Computed values

crystal & space group & method & result \\
\hline
S2 Se2 Sn1 Ti1 & P$\bar{1}$ & r2SCAN+D3(BJ) & cell volume 136.0 Å³; number of atoms in the cell 6 \\
Al1 Ga2 Sb3 & I$\bar{4}$m2 & PBE & unit cell volume (12 atoms) 359.7 Å³ \\
Al1 As1 B1 N1 & P$\bar{6}$m2 & LDA & cell volume V (Z = 1) 59.28 Å³ \\
Ca2 Cl1 F1 H4 Rb2 & I4/mmm & r2SCAN & unit cell volume (20 atoms) 405.9 Å³; volume per atom 20.29 Å³ \\